cubic Zn2Au [Fm-3m, No. 225] by optPBE-vdW → volume of the unit cell 231.5 Å³, number of formula units Z 4
tetragonal MnMg3Te4 [P-4m2, No. 115] by r²SCANh → volume of the unit cell 265.7 Å³, number of atoms in the cell 8
tetragonal SnCuO2 [I4mm, No. 107] by GGA-PBE → volume of the unit cell (8 atoms) 128.6 Å³
rhombohedral Mn2K3O8 [R3m, No. 160] by HSE → volume of the unit cell (hexagonal axes, Z = 3) 631.0 Å³, volume per atom 16.18 Å³
Nb8Mo6FeNi [Fmmm] by r²SCAN → volume of the unit cell (64 atoms) 1032 Å³
orthorhombic CaSrKRbSb2 [Pmm2, No. 25] by r²SCAN → volume of the unit cell 255.9 Å³, number of formula units Z 1, volume per atom 42.65 Å³
ScAsO4 [Pbcn] by HISS → volume of the unit cell (Z = 4) 253.2 Å³, volume per atom 10.55 Å³
cubic AlMnCo2 [Fm-3m, No. 225] by r²SCAN → volume of the unit cell 181.4 Å³, number of formula units Z 4
tetragonal Al4AuPt [P4/mmm, No. 123] by HSE → volume of the unit cell (6 atoms) 106.3 Å³
tetragonal Ag3CuPt6W2 [I4mm, No. 107] by EAM (force field) → volume of the unit cell 369.6 Å³, number of formula units Z 2
triclinic C20H14CuN10O14S4 [P-1, No. 2] by r²SCAN+rVV10 → volume of the unit cell 707.5 Å³, number of atoms in the cell 63
tetragonal Zn2SrGe2 [P4/nmm, No. 129] by r²SCAN+SOC → volume of the unit cell 202.0 Å³, number of atoms in the cell 10
PbCdSe2 [Pmmn] by vdW-DF3-opt2 → volume of the unit cell (8 atoms) 233.5 Å³
orthorhombic NiTiSi2 [Pmn21, No. 31] by GGA-PBEsol → volume of the unit cell 101.6 Å³, number of formula units Z 2, volume per atom 12.70 Å³
trigonal lithium metaborate [P3m1, No. 156] by PBE+D3(BJ) → volume of the unit cell 29.72 Å³, number of formula units Z 1
L10 FeNi [P4/mmm, No. 123] by DFT-LDA → volume of the unit cell (2 atoms) 20.70 Å³, volume per atom 10.35 Å³